ThSiS (space group I4/mmm)
functional: r²SCAN
absorptive part of the interband relative permittivity at 3 eV: 12
absorptive part of the interband relative permittivity at 5 eV: 11

Y3Ag2In9 (space group Immm)
functional: r²SCAN
absorptive part of the interband relative permittivity at 3 eV: 17
absorptive part of the interband relative permittivity at 5 eV: 5.0

Zr2CuGa3 (space group P6_3/mmc)
functional: r²SCAN
absorptive part of the interband relative permittivity at 0.5 eV: 46
absorptive part of the interband relative permittivity at 0.75 eV: 37
absorptive part of the interband relative permittivity at 1 eV: 38
absorptive part of the interband relative permittivity at 1.25 eV: 29
absorptive part of the interband relative permittivity at 1.5 eV: 21
absorptive part of the interband relative permittivity at 2 eV: 23

Pt6Cu2B (space group Fm-3m)
functional: r²SCAN
absorptive part of the interband relative permittivity at 0.5 eV: 151
absorptive part of the interband relative permittivity at 0.75 eV: 101
absorptive part of the interband relative permittivity at 1 eV: 39
absorptive part of the interband relative permittivity at 1.25 eV: 22
absorptive part of the interband relative permittivity at 1.5 eV: 26
absorptive part of the interband relative permittivity at 2 eV: 17